DFT (r2SCAN) predicts that tetragonal Nb2RhIr9 [P4/mmm, no. 123] has a reflectance (λ = 450 nm) of 64 %, a reflectance (λ = 550 nm) of 66 %, a reflectance (λ = 633 nm) of 66 % and a reflectance (λ = 650 nm) of 65 %.
DFT (r2SCAN) gives orthorhombic AuAs2 [Pnnm, no. 58] a reflectance (λ = 450 nm) of 58 %, a reflectance (λ = 550 nm) of 57 %, a reflectance (λ = 633 nm) of 55 % and a reflectance (λ = 650 nm) of 55 %.
r2SCAN+rVV10 predicts that tetragonal Y3Te2Se [I4/mmm, no. 139] has a reflectance (λ = 450 nm) of 14 %, a reflectance (λ = 550 nm) of 32 %, a reflectance (λ = 633 nm) of 60 % and a reflectance (λ = 650 nm) of 63 %.
DFT (r2SCAN) gives Co3Ni [Cmmm] a reflectance (λ = 450 nm) of 60 %, a reflectance (λ = 550 nm) of 60 %, a reflectance (λ = 633 nm) of 65 % and a reflectance (λ = 650 nm) of 66 %.
DFT (r2SCAN) predicts that tetragonal ScHf2P2 [P4/mbm, no. 127] has a reflectance (λ = 450 nm) of 45 %, a reflectance (λ = 550 nm) of 48 %, a reflectance (λ = 633 nm) of 49 % and a reflectance (λ = 650 nm) of 49 %.
DFT (r2SCAN) gives tetragonal RhPdAl2 [P4/mmm, no. 123] a reflectance (λ = 450 nm) of 30 %, a reflectance (λ = 550 nm) of 46 %, a reflectance (λ = 633 nm) of 54 % and a reflectance (λ = 650 nm) of 56 %.
DFT (r2SCAN) gives orthorhombic ZrGe3 [Cmcm, no. 63] a reflectance (λ = 450 nm) of 60 %, a reflectance (λ = 550 nm) of 62 %, a reflectance (λ = 633 nm) of 60 % and a reflectance (λ = 650 nm) of 61 %.
DFT (r2SCAN) predicts that ScCuAu2 [Pmmn] has a reflectance (λ = 450 nm) of 43 %, a reflectance (λ = 550 nm) of 47 %, a reflectance (λ = 633 nm) of 62 % and a reflectance (λ = 650 nm) of 64 %.